BaLaAgS3 (Cmcm) / vdW-DF-C09 / cell volume (Z = 4): 606.4 Å³
Au3AsS3 (P-3m1) / r2SCAN+rVV10 / cell volume (14 atoms): 376.5 Å³ / volume per atom: 26.89 Å³
Sc2GeSiO7 (Cm) / rigid-ion Morse (force field) / cell volume: 266.9 Å³ / number of formula units Z: 2
manganese orthoborate (Mn3(BO3)2) (Cc) / hybrid DFT (HSE06) / cell volume: 493.2 Å³ / number of atoms in the cell: 44 / volume per atom: 11.21 Å³
Pt2PbSn (Fdd2) / SOGGA / cell volume (64 atoms): 1322 Å³
AgCrRh2 (P4/mmm) / r2SCAN-L / cell volume (4 atoms): 57.18 Å³ / volume per atom: 14.29 Å³
Pt2Ni3Cu (P4/mmm) / DFT-PBEsol / cell volume: 73.13 Å³ / number of atoms in the cell: 6 / volume per atom: 12.19 Å³
wurtzite InN (P63mc) / DFT-PBE / cell volume (Z = 2): 65.18 Å³ / volume per atom: 16.29 Å³
KB3S5 (P1) / PET-OMat-S (machine-learned potential) / cell volume (9 atoms): 197.5 Å³
Mg3HgS4 (P-43m) / r2SCAN+rVV10 / cell volume: 185.7 Å³ / number of formula units Z: 1
Ag2CdSnSe2Te2 (C2) / r2SCANh / cell volume: 490.9 Å³ / number of formula units Z: 2 / volume per atom: 30.68 Å³
CsYZnSe3 (Cmcm) / vdW-DF3-opt2 / cell volume: 704.5 Å³ / number of atoms in the cell: 24
Pd6CuAl2 (Fmmm) / r2SCAN+D3(BJ)-ATM / cell volume (36 atoms): 503.4 Å³
Mg4IrPtSi2 (P-6m2) / r2SCAN+SOC / cell volume (8 atoms): 133.5 Å³
Ti3Si (Pm-3m) / DFT (r2SCAN) / cell volume (Z = 1): 62.08 Å³
AgAl3As2Se2 (P-4m2) / rMS-RPBEl / cell volume: 194.8 Å³ / number of atoms in the cell: 8
RbIn4I5 (I4/m) / DFT-PBEsol / cell volume: 824.0 Å³ / number of atoms in the cell: 20 / volume per atom: 41.20 Å³
ScCo (Pm-3m) / DFT (r2SCAN) / cell volume (Z = 1): 30.90 Å³
AlB3N2As2 (Imm2) / DFT-PBE / cell volume (Z = 2): 261.3 Å³
vanadium(III) nitride (VN) (P4/nmm) / vdW-DF-cx / cell volume (4 atoms): 34.43 Å³
K2CeAcO4 (P2/m) / r2SCAN+U / cell volume (8 atoms): 152.6 Å³
CoPt2Si6 (I4/mmm) / DFT-PBEsol / cell volume (Z = 2): 264.0 Å³
BaMnAsCl (Cm) / vdW-DF-C09 / cell volume (8 atoms): 221.5 Å³ / volume per atom: 27.69 Å³
EuAgBi (P63/mmc) / DFT-PBEsol / cell volume (Z = 2): 159.0 Å³ / volume per atom: 26.50 Å³